BiCuO2 (space group R-3m) was studied in r2SCAN, where its Cu–O nearest-neighbor distance equals 1.80 Å and its Bi–O nearest-neighbor distance equals 2.40 Å.
Co2NiAl (space group P4/mmm) was studied in r2SCAN (remark: without LO-TO splitting), where its highest Γ-point phonon frequency equals 354 cm^-1.
Within PBEsol, Ti3Ru4Zn (11-20) (space group R-3m) (10.7 Å thick layer) is found to have a surface formation energy of 2.6 J m⁻².
RhBi3 (space group Pnma) was studied in r2SCAN+rVV10, where its magnetic moment equals 0.0 μB/atom.
Within r2SCAN, Sc6Si2BiSe3 (space group C2/m) is found to have a stiffness matrix element C44 of 65.3 GPa, a stiffness matrix element C55 of 43.2 GPa, a stiffness matrix element C66 of 41.9 GPa, a stiffness matrix element C15 of 7.8 GPa, a stiffness matrix element C25 of -4.8 GPa and a stiffness matrix element C35 of -6.0 GPa.
sulvanite Cu3VS4 (space group P-43m) (at 600 K) was studied in r2SCAN, where its third-order force as a percentage of the second-order force for classical thermal displacements equals 26, its four-phonon scattering as a percentage of all scattering of heat-carrying phonons equals 20 and its Wigner coherence term as a percentage of total κL equals 4.
Within r2SCAN+rVV10, LiCaB3As (space group I4/mmm) is found to have a heat of formation of -0.7 eV per atom.
Within r2SCAN+rVV10, C19H14N2O2 (space group P-1) is found to have a 2p orbital population per N atom (occupied states) of 3.3 and a centre of gravity of the occupied N 2p states with respect to the top of the valence band of -4.38 eV.
Within r2SCAN, Mg2Sn3O8 (space group C2/m) (temperature: 600 K) is found to have an a-axis phonon thermal conductivity κph of 4.0 W/(m·K), a lattice thermal conductivity along [010] of 5.9 W/(m·K) and a κ_lat (c axis) of 7.8 W/(m·K).
Within r2SCAN+rVV10 with HSE06 band edges, CdBr2 (0001) [P63mc] [4H polytype]/CdS (10-10) [P63mc] is found to have a barrier height for holes going from CdBr2 to CdS of -1.67 eV and a barrier height for electrons going from CdS to CdBr2 of 0.02 eV.
Zr3PdAl3Ge2 (space group P-62m) was studied in r2SCAN, where its ρλ along the worst axis equals 29.6 ×10⁻¹⁶ Ω m² and its transport spin polarization Pt equals 3 %.
Within r2SCAN, SrPdGe (space group P213) is found to have a stiffness matrix element C11 of 80.8 GPa, a stiffness matrix element C12 of 61.5 GPa and a stiffness matrix element C44 of 27.0 GPa.
Ti3Ga2Sn (space group Cmmm) was studied in r2SCAN (remark: metallic, and in good metals electrons carry most of the heat), where its bulk-to-shear modulus ratio equals 1.63, its longitudinal sound velocity equals 5.52 km s⁻¹, its speed of sound (transverse waves) equals 3.21 km s⁻¹, its Debye velocity equals 3.56 km s⁻¹, its characteristic Debye temperature Θ equals 414 K and its minimum lattice thermal conductivity equals 1.0 W/(m·K).
Ba2ScAlS5 (space group Cmc21) was studied in r2SCAN+rVV10, where its stiffness matrix element C11 equals 108 GPa, its stiffness matrix element C12 equals 30.2 GPa, its stiffness matrix element C13 equals 35.1 GPa, its stiffness matrix element C22 equals 65.9 GPa, its stiffness matrix element C23 equals 40.1 GPa and its stiffness matrix element C33 equals 69.3 GPa.
The point defect Mg_{i} in Mg2V2O7 (space group P-1) (growth conditions giving the lowest defect formation energy) was studied in r2SCAN with HSE06 band edges (remark: further charges may be stable), where its energy of formation for net charge +2 with the electron chemical potential at the VBM equals -3.95 eV, its energy of formation for net charge +1 with the electron chemical potential at the VBM equals -1.24 eV and its energy of formation for net charge 0 with the electron chemical potential at the VBM equals 2.21 eV.
Within r2SCAN+rVV10 shifted to the HSE06 gap, Ca4SbNSe (space group Cmcm) is found to have a long-wavelength refractive index of 2.56, a high-frequency dielectric constant of 6.53, a refractive index at a wavelength of 589 nm of 2.88, a long-wavelength refractive-index anisotropy of 0.057, a 589 nm birefringence of 0.146 and a threshold energy for direct absorption of 1 per micrometer of 1.96 eV.
Gd2W2O9 (space group P-1) was studied in r2SCAN, where its largest magnetic moment from the spin density integrated over an atomic sphere equals 6.91 μB.
ZrTiFe2 (space group P4/mmm) was studied in r2SCAN, where its magnetic polarization J equals 0.26 T and its Fermi-level spin polarization equals -23 %.
Ag5Ga7 (space group C2/m) was studied in r2SCAN, where its color coordinate L* equals 90, its a* equals 1, its CIE b* equals 0.00 and its CIELAB chroma C* equals 1.
Within HSE06, the point defect F_{Se} in La4Si2O7Se3 (space group I41/amd) (site 4a: 0 0.75 0.12) is found to have a (+/0) donor level above the valence band of 3.23 eV and a (+/0) donor level below the conduction band of 0.10 eV.
C14H16MnN2O6 (space group P21/c) was studied in r2SCAN+rVV10, where its heat of formation equals -0.4 eV per atom.
Experimentally, Bi2Se3 (R-3m) has a cohesive energy of 2.62 eV per atom (heats of formation). Experimentally, Bi2Se3 (tetradymite, R-3m) has a density of 7.51 g/cm³. Bi2Se3 (space group C2/m) was studied in r2SCAN+rVV10, where its ρ equals 7.56 g/cm³, its energy above the lowest-energy combination of other phases equals 62 meV per atom and its cohesive energy (E_coh) equals 3.02 eV per atom.
Sb2STe2 (space group P2/m) (-1% [010] uniaxial strain) was studied in rev-vdW-DF2, where its average volume per atom equals 30 Å³ per atom.
The point defect Ni_{Ir} in Ti6IrBi (space group Pm-3) (sublattice concentration 1/4) was studied in PBEsol, where its substitution energy equals 1.5 eV.
BiAlPAs (space group Cm) was studied in vdW-DF2 (remark: doubtful: the gap is so narrow that the bands may be crossed or inverted), where its calculated electronic band gap equals 0.1 eV.
CrV3S6 (space group P1) was studied in r2SCAN, where its heat of formation equals -1.2 eV per atom.
Zn2NiAsO6 (space group C2/c) was studied in r2SCAN+U, where its stiffness matrix element C46 equals 9.0 GPa.
Within r2SCAN+rVV10, amorphous Si69Al17Ca14 oxide (remark: a learned potential made the glass; this method failed its lab check; its conductivities tend to be low) is found to have an Allen–Feldman (AF) thermal conductivity at T = 300 K of 0.949 W/(m·K) and a thermal diffusivity coefficient at 300 K of 0.516 mm²/s.
Within r2SCAN, LaAl3(BO3)4 (space group R32) (remark: signs depend on the cell's orientation) is found to have a purely electronic Pockels coefficient r11 of -0.64 pm/V and a purely electronic Pockels coefficient r41 of 0.00 pm/V.
a vertical WSTe/MoS2 heterostructure of monolayers was studied in HSE06 with r2SCAN's spin-orbit shift, where its calculated Eg(MoS2) equals 2.074 eV and its calculated Eg(WSTe) equals 1.649 eV.
The point defect V_{S} in SrCa5S6 (space group C2/m) (Wyckoff position 8j (0.24, 0.33, 0.75)) was studied in r2SCAN with HSE06 band edges (remark: further charges may be stable), where its ZPL energy for hole capture by the +1 charge state equals 1.74 eV and its average vibrational quantum for hole capture by a center of charge +1 equals 28 meV.
the Td-MoTe2/ML GaTe contact was studied in r2SCAN+rVV10, where its Wad (unrelaxed) equals 0.225 J m⁻², its monolayer–substrate separation equals 3.64 Å, its contact work function equals 4.82 eV and its vacuum level (VL) shift due to the added sheet equals -0.0626 eV.